Crystal, Space group, System, Functional, Remark, Result
alpha-Bi2Ti4O11, -, "Al substitutional on Ti (Al_Ti), 8f (0.15, 0.26, 0.02), growth conditions giving the lowest defect formation energy", r²SCAN with HSE06 band edges, -, defect formation energy at the valence band maximum (q = -1) 2.08 eV
ZrTi2Sn, Cmcm, Sn-119 Moessbauer spectrometry, DFT-r2SCAN, -, Sn isomer shift relative to CaSnO3 or SnO2 1.69 mm/s; Sn quadrupole splitting 0.08 mm/s; zz component of the Sn electric-field-gradient tensor in its principal axis system -1.01 ×10²¹ V/m²; asymmetry parameter of the electric field gradient at Sn 0.11
Cs2ThSnTe4, P2/m, -, r²SCAN+rVV10, -, hole band mass in a direction inclined at 4° to [100] 0.29 m₀; mh* (∥ b) 1.1 m₀; mh at 4° to the (001) plane normal 2.4 m₀
Ba3Sn2, P4/mbm, (111) surface plane, r²SCAN+rVV10, -, surface energy per unit area 0.61 J m-2
CuCo2O3, P3m1, -, r²SCAN+U, -, maximum on-site magnetic moment 2.35 μB; saturation magnetic polarisation Js 0.00 T; min(E_non-FM) − EFM -93 meV per magnetic atom
V3Au2, I4/mmm, -, DFT-r2SCAN, -, smallest vanadium–vanadium separation d_min 2.59 Å; V–Au nearest-neighbor distance 2.72 Å
Sc3O2N, Immm, -, DFT-r2SCAN, -, Sc–N nearest-neighbor distance 2.18 Å; Sc–O nearest-neighbor distance 2.23 Å
I-42d CdSnAs2(110) on I-42d ZnSnAs2(110), -, -, r²SCAN+rVV10 with HSE06 band edges, not checked against measurements, valence-band offset (film minus the substrate) 0.03 eV; conduction-band offset (film minus the substrate) -0.43 eV